First-principles data

r2SCAN run on Ga2PSb [P3m1], P3m1 order with 38% unlike pairs finished: energy relative to the P3m1 order with 25% unlike pairs = 1.738 meV/atom
HSE06+D3(BJ) run on Sn3SSe3Te2 [P3m1], P3m1 order with 12% unlike pairs (remark: doubtful: it includes the strain energy of another functional's geometry) finished: energy relative to the P3m1 order with 25% unlike pairs = -0.779 meV/atom